{"formula": "MgZr7", "sg": "Fm-3m", "xc": "r2SCAN meta-GGA", "unit cell volume [Å³]": 738.2, "number of atoms in the cell": 32}
{"formula": "BiSb", "sg": "Fm-3m", "xc": "PBE+D3(BJ)", "conventional cell volume [Å³]": 254.4, "number of formula units Z": 4}
{"formula": "HfSiC2", "sg": "P3m1", "xc": "RPBE", "volume of the unit cell [Å³]": 161.7, "number of formula units Z": 3}
{"formula": "Al4C2SeS", "sg": "Pc", "xc": "r2SCAN meta-GGA", "cell volume V (16 atoms) [Å³]": 253.8, "volume per atom [Å³]": 15.86}
{"formula": "TaTiMo3", "sg": "I4mm", "xc": "EAM (force field)", "cell volume V [Å³]": 163.4, "number of formula units Z": 2}
{"formula": "ScZrTe4", "sg": "P2/m", "xc": "r²SCAN+D4", "volume of the conventional unit cell (6 atoms) [Å³]": 185.4}
{"formula": "Mo3WCr9", "sg": "R3m", "xc": "r2SCAN meta-GGA", "unit-cell volume (hexagonal axes, Z = 3) [Å³]": 501.5}
{"formula": "Mo6NiS8", "sg": "R-3", "xc": "SevenNet-l3i5 (machine-learned potential)", "conventional cell volume (hexagonal axes, 45 atoms) [Å³]": 806.5, "volume per atom [Å³]": 17.92}
{"formula": "BaRh2P2", "sg": "I4/mmm", "xc": "PET-OMAD-S (machine-learned potential)", "volume of the conventional unit cell (10 atoms) [Å³]": 192.1}
{"formula": "LiAu2", "sg": "P-3m1", "xc": "DFT (PBE)", "unit cell volume [Å³]": 49.35, "number of formula units Z": 1}
{"formula": "Pb3HgSe2Te2", "sg": "R3m", "xc": "DFT-LDA", "unit-cell volume (hexagonal axes) [Å³]": 684.5, "number of formula units Z": 3}
{"formula": "InAu3", "sg": "Fm-3m", "xc": "PET-MAD-S 1.6 (machine-learned potential)", "conventional cell volume [Å³]": 296.6, "number of atoms in the cell": 16}
{"formula": "BaMgSeSO8", "sg": "R3", "xc": "HSE06 hybrid DFT", "unit cell volume (hexagonal axes, Z = 3) [Å³]": 485.0, "volume per atom [Å³]": 13.47}
{"formula": "Rb2RuI2Cl4", "sg": "C2/m", "xc": "r²SCAN+rVV10", "cell volume [Å³]": 556.9, "number of atoms in the cell": 18, "volume per atom [Å³]": 30.94}
{"formula": "Sc7In3N2", "sg": "Cmmm", "xc": "r2SCAN meta-GGA", "unit cell volume (24 atoms) [Å³]": 446.2}
{"formula": "CuHg2GaSe4", "sg": "I-4", "xc": "PET-OMat-S (machine-learned potential)", "volume of the conventional unit cell (Z = 2) [Å³]": 421.7}
{"formula": "Cd2SeTe", "sg": "R3m", "xc": "mBEEF", "conventional cell volume (hexagonal axes) [Å³]": 387.5, "number of atoms in the cell": 12}
{"formula": "Ba2SrIr", "sg": "Immm", "xc": "r²SCAN+rVV10", "unit cell volume [Å³]": 362.0, "number of formula units Z": 2}
{"formula": "V2MoO8", "sg": "Cmm2", "xc": "DFT (PBEsol)", "unit cell volume [Å³]": 284.8, "number of atoms in the cell": 22, "volume per atom [Å³]": 12.95}
{"formula": "Sc2CuAl", "sg": "P4/mmm", "xc": "r2SCAN meta-GGA", "conventional cell volume [Å³]": 72.92, "number of formula units Z": 1}
{"formula": "Cs2MnS2", "sg": "Ibam", "xc": "DFT (PBEsol)", "volume of the unit cell [Å³]": 633.8, "number of formula units Z": 4}
{"formula": "Hf4H7O", "sg": "P-43m", "xc": "SevenNet-l3i5 (machine-learned potential)", "unit cell volume [Å³]": 114.3, "number of atoms in the cell": 12}
{"formula": "MnNiCo2Pd12", "sg": "I4/mmm", "xc": "SevenNet-l3i5 (machine-learned potential)", "unit cell volume [Å³]": 471.3, "number of formula units Z": 2}
{"formula": "V2Pt3", "sg": "I4/mmm", "xc": "MACE-MPA-0 (machine-learned potential)", "cell volume V [Å³]": 145.7, "number of formula units Z": 2}
{"formula": "SnF2", "sg": "P41212", "xc": "PET-OMAD-S (machine-learned potential)", "unit cell volume [Å³]": 210.4, "number of formula units Z": 4}
{"formula": "Mg2CdO3", "sg": "Immm", "xc": "r2SCAN meta-GGA", "volume of the unit cell [Å³]": 128.4, "number of atoms in the cell": 12, "volume per atom [Å³]": 10.70}
{"formula": "KBO2", "sg": "I-42d", "xc": "SOGGA", "cell volume [Å³]": 159.4, "number of formula units Z": 4}
{"formula": "ScRe6Sn6", "sg": "P6/mmm", "xc": "SevenNet-0 (machine-learned potential)", "conventional cell volume [Å³]": 249.9, "number of atoms in the cell": 13, "volume per atom [Å³]": 19.22}
{"formula": "LiSn2Se3", "sg": "Cmcm", "xc": "r²SCAN+rVV10", "cell volume (24 atoms) [Å³]": 572.4, "volume per atom [Å³]": 23.85}
{"formula": "MoReP", "sg": "Pnma", "xc": "r2SCAN meta-GGA", "cell volume V (12 atoms) [Å³]": 167.8}
{"formula": "WRe3N", "sg": "P63mc", "xc": "r2SCAN meta-GGA", "conventional cell volume [Å³]": 129.4, "number of atoms in the cell": 10, "volume per atom [Å³]": 12.94}
{"formula": "CsRb3Gd4Se8", "sg": "R-3m", "xc": "r2SCAN meta-GGA", "conventional cell volume (hexagonal axes) [Å³]": 1533, "number of atoms in the cell": 48}